With LDA, we obtain for antifluorite Li₂Se (space group Fm-3m) a volume of the unit cell of 204.1 Å³, a number of atoms in the cell of 12 and a volume per atom of 17.01 Å³.
Calculations on TaMo₂O₆ (space group P4₂/mnm) with r²SCAN yield a volume of the unit cell of 207.9 Å³, a number of formula units Z of 2 and a volume per atom of 11.55 Å³.
With GGA-PBEsol, we obtain for Al₂PAs (space group Pmn2₁) a volume of the unit cell of 172.9 Å³ and a number of formula units Z of 2.
Calculations on Mo5N6 (space group P63/mcm) with r²SCAN yield a volume of the unit cell of 229.5 Å³, a number of formula units Z of 2 and a volume per atom of 10.43 Å³.
Calculations on Ba₂PrRuO₆ (space group I4/mmm) with MACE-MPA-0 (machine-learned potential) yield a volume of the unit cell of 320.7 Å³ and a number of formula units Z of 2.
Calculations on Ga₄Al₃N₃Sb₄ (space group R3m) with HSEsol yield a volume of the unit cell (hexagonal axes, 42 atoms) of 834.7 Å³ and a volume per atom of 19.87 Å³.
With GGA-PBE, we obtain for La₂HfO₅ (space group P2₁/m) a volume of the unit cell of 264.8 Å³, a number of formula units Z of 2 and a volume per atom of 16.55 Å³.
With MACE-MPA-0 (machine-learned potential), we obtain for NbTiO₄ (space group Pmn2₁) a volume of the unit cell (12 atoms) of 138.1 Å³.